Computed values

Within DFT-r2SCAN, AgCuAl₂Te₄ (I4̄2m, no. 121) is found to have a computed bandgap of 1.0 eV. BaTcF6 (R-3) was studied in DFT-HSE06, where its computed bandgap equals 4.3 eV. Rb₂PbUO₆ (Fm3̄m, no. 225) was studied in DFT-HSE06, where its computed bandgap equals 2.9 eV. Cd₂PI (I4̄2d, no. 122) was studied in an optimally tuned hybrid with spin-orbit coupling, where its computed bandgap equals 2.2 eV. In experiments on bulk ZnSe0.5Te0.5 (alloy, F-43m), the band gap is 2.12 eV. The (110) surface of Zn2SeTe (I-42d) (14.5 Å film) was studied in DFT-HSE06, where its computed bandgap equals 2.5 eV. Within DFT-HSE06, SrSn₃Nb₈O₂₄ (P1, no. 1) is found to have a computed bandgap of 2.7 eV. C5H7N3OS (P-1) was studied in DFT-HSE06, where its computed bandgap equals 5.0 eV. TaPd₆Al (P4/mmm, no. 123) was studied in HSE12s, where its computed bandgap equals 0.0 eV. Within DFT-HSE06, Cs₄CaMg₃F₁₂ (R3̄m, no. 166) is found to have a computed bandgap of 9.2 eV. Within DFT-HSE06, CsCdAsCl6 (P312) is found to have a computed bandgap of 4.5 eV. Li₄Sr₄As₃P (Pm, no. 6) was studied in DFT-HSE06, where its computed bandgap equals 1.8 eV. Within DFT-HSE06, BaBiF6 (R-3m) is found to have a computed bandgap of 1.2 eV.